* KTl2TbBr6 (R3): r²SCAN+rVV10 electron mass (in the ab plane) 2.5 m_e, electron mass (along c) 1.1 m_e
* C11H13CrNO5S (P-1): r²SCAN+rVV10 electron mass (at 8° from [1−10]) 3.3 m_e, electron mass (at 8° from [101]) 29 m_e, electron mass (at 26° from [11−1]) 41 m_e
* Cs2SrPa2S7 (I4/mmm): r²SCAN+rVV10 electron mass (in the ab plane) 3.0 m_e
* Cs2BO3 (P6_3/mmc): r²SCAN electron mass (in the ab plane) 9.2 m_e, electron mass (along c) 16 m_e
* TlSrGaF6 (P312): r²SCAN electron mass (in the ab plane) 0.84 m_e, electron mass (along c) 0.73 m_e
* Fr4ZrSe4 (I-42m): r²SCAN+rVV10 electron mass (in the ab plane) 0.44 m_e, electron mass (along c) 0.48 m_e
* KLi2LaSb2 (P-3m1): r²SCAN+rVV10 electron mass (in the ab plane) 0.62 m_e, electron mass (along c) 1.4 m_e
* KCrP2Se7 (C2): r²SCAN+rVV10 electron mass (at 4° from the normal to the bc plane) 1.3 m_e, electron mass (along b) 1.6 m_e, electron mass (at 4° from c) 4.1 m_e
* Cs2PdPoO6 (P-3m1): r²SCAN electron mass (in the ab plane) 3.2 m_e, electron mass (along c) 4.1 m_e
* Sr(SH)2·2H2O (C2/m): r²SCAN+rVV10 electron mass (at 12° from c) 0.36 m_e, electron mass (across that direction) 0.46 m_e
* PbZn4SiTeO10 (Pnma): r²SCAN electron mass (along a) 0.61 m_e, electron mass (along c) 0.66 m_e
* C10H8Cl2O3 (Cc): r²SCAN+rVV10 electron mass (along b) 2.9 m_e, electron mass (along c) 13 m_e
* YBi3V4O16 (C222): r²SCAN electron mass (along a) 0.83 m_e, electron mass (along b) 6.9 m_e
* SrTa2O6 (Pnma): r²SCAN electron mass (along b) 0.62 m_e, electron mass (along a) 1.3 m_e, electron mass (along c) 4.7 m_e
* FrBaSbS4 (P21/m): r²SCAN+rVV10 electron mass (along b) 0.46 m_e, electron mass (at 15° from c) 0.88 m_e, electron mass (at 15° from the normal to the bc plane) 1.6 m_e
* C32H32N2 (P-1): r²SCAN+rVV10 electron mass (at 3° from the normal to the ac plane) 2.3 m_e, electron mass (at 23° from [10−1]) 8.8 m_e, electron mass (at 3° from [101]) 16 m_e
* FrGdSe2 (R-3m): r²SCAN+rVV10 electron mass (in the ab plane) 0.48 m_e, electron mass (along c) 0.60 m_e
* Cs2TiI4 (Fmmm): r²SCAN+U+rVV10 electron mass (along a) 5.1 m_e, electron mass (along b) 5.3 m_e, electron mass (along c) 6.5 m_e
* RbKNa2O2 (P-3m1): r²SCAN electron mass (in the ab plane) 0.41 m_e, electron mass (along c) 0.33 m_e
* RbCrF4 (C2/c): r²SCAN+U electron mass (along b) 1.0 m_e, electron mass (along c) 1.0 m_e
* Cs3AgCa2F9 (C2/m): r²SCAN electron mass (at 14° from the normal to the bc plane) 29 m_e
* Pb2CdSnCl8 (P2/m): r²SCAN+rVV10 electron mass (at 9° from [101]) 0.45 m_e, electron mass (at 11° from [10−1]) 0.89 m_e, electron mass (along b) 2.0 m_e
* Te2Se (P63mc): r²SCAN+rVV10 electron mass (in the ab plane) 0.12 m_e, electron mass (along c) 0.24 m_e
* IrI2Cl (C2/m): r²SCAN+rVV10 electron mass (at 4° from [101]) 0.70 m_e, electron mass (along b) 0.96 m_e, electron mass (at 4° from [10−1]) 3.5 m_e